{"formula": "Sr2Bi3", "sg": "No. 71", "xc": "r2SCAN+rVV10", "heat of formation [eV atom⁻¹]": -0.85}
{"formula": "C10H7ClN4O7", "sg": "No. 2", "xc": "r2SCAN+rVV10", "mh* (10° from a) [m_e]": 10, "hole mass mh at 12° off the b-axis [m_e]": 22, "hole effective mass at 16° from the c* axis [m_e]": 36}
{"formula": "Ca3Rh2Ge2", "sg": "No. 57", "xc": "r²SCAN", "average QTAIM charge of Ca [e]": 1.35, "average QTAIM charge of Rh [e]": -1.18, "average QTAIM charge of Ge [e]": -0.84}
{"formula": "ThSi2-type yttrium disilicide", "case": "vanadium substituting for yttrium, 1-in-10 replacement", "xc": "SCAN+rVV10", "average DOS within approximately ±0.4 eV of the Fermi level [states/eV per atom]": 0.439, "total magnetization of the cell [Bohr magnetons]": 0.061, "highest spin moment of any atom [Bohr magnetons]": 0.040}
{"formula": "Ba4Zn3Fe2Si3O16", "sg": "No. 4", "xc": "r²SCAN", "volume per atom [A^3/atom]": 14.9}
{"formula": "La3Mg3Pt2Cu", "sg": "No. 189", "xc": "r²SCAN", "Vzz(La) [×10²¹ V/m²]": -5.33, "magnitude of CQ(La) [MHz]": 26.5, "highest ν_NQR(La) [MHz]": 5.68, "Vzz(Mg) [×10²¹ V/m²]": 0.41, "Mg quadrupolar asymmetry parameter ηQ": 0.67}
{"formula": "ordered Ge0.1875Si0.8125", "sg": "No. 1", "case": "hydrogen interstitial (H_i), growth conditions most conducive to defect formation", "xc": "r2SCAN with HSE06 band edges", "formation energy at the VBM for charge state +1 [eV]": 1.57, "formation energy at the VBM for charge state 0 [eV]": 2.46, "formation energy at the VBM for charge state -1 [eV]": 2.94}
{"formula": "alpha-tungsten diphosphide", "case": "[100] axis strained uniaxially by +1.5%", "xc": "PET-MAD-S 1.6 (machine-learned potential)", "ΔE vs. the undeformed cell [meV/atom]": 2.700, "applied uniaxial stress (σ > 0 for tension) [GPa]": 3.850}
{"formula": "Ti4Co3Cu", "sg": "No. 47", "case": "[100]–[010] shear strain: +4.5%", "xc": "EAM (force field)", "lowest Γ-point phonon frequency excluding acoustic modes (imaginary reported as negative) [cm⁻¹]": 19.33}
{"formula": "VS2", "sg": "R-3m", "xc": "r2SCAN+rVV10", "real part of the relative permittivity at 633 nm": 4.0, "ε2 at 633 nm": 17}
{"formula": "baddeleyite (zirconium(IV) oxide)", "case": "tantalum–vacancy complex (Ta_Zr–v_Zr)", "xc": "r²SCAN", "remark": "the host may rearrange around Ta_Zr–v_Zr(0)", "(0/-3) transition level above the valence band [eV]": 1.05}
{"formula": "Pt2B", "sg": "No. 194", "case": "bromine substituting for boron (Br_B), 1-in-8 replacement", "xc": "GGA-PBEsol", "average DOS within approximately ±0.4 eV of the Fermi level [states/eV per atom]": 0.452}